| Crystal | Space group | Method | Result |
|---|---|---|---|
| TiGa₂Al₃ | P4̄m2 | HSE06 | volume of the unit cell 100.7 Å³; number of formula units Z 1; volume per atom 16.78 Å³ |
| B2 MgO | - | r2SCAN | volume of the unit cell (Z = 1) 18.06 Å³ |
| Na₂NbVN₄ | P4mm | r2SCAN | volume of the unit cell (8 atoms) 111.0 Å³ |
| Ca₄NiO₆ | R3̄c | r²SCAN+U | volume of the unit cell (hexagonal axes) 793.3 Å³; number of formula units Z 6 |
| TaVB₃ | Cmcm | r2SCAN | volume of the unit cell (20 atoms) 182.1 Å³; volume per atom 9.103 Å³ |
| Nd₂Te₃ | Pnma | r²SCAN+rVV10 | volume of the unit cell 649.8 Å³; number of atoms in the cell 20 |
| inverse perovskite LiSrF₃ | - | r2SCAN | volume of the unit cell 55.50 Å³; number of formula units Z 1; volume per atom 11.10 Å³ |
| InGaAlAs3 | P3m1 | PBEsol | volume of the unit cell (Z = 1) 147.3 Å³ |
| Pd₃Ir | P6₃/mmc | PET-OMat-S (machine-learned potential) | volume of the unit cell 120.7 Å³; number of atoms in the cell 8 |
| Sc₂PdGa | Pmma | r2SCAN | volume of the unit cell (8 atoms) 146.6 Å³ |
| Mo₂B | P3̄1m | LDA | volume of the unit cell (9 atoms) 113.9 Å³; volume per atom 12.65 Å³ |
| Ti3Ta2Al11 | P4mm | PET-OMAD-S (machine-learned potential) | volume of the unit cell (16 atoms) 249.5 Å³ |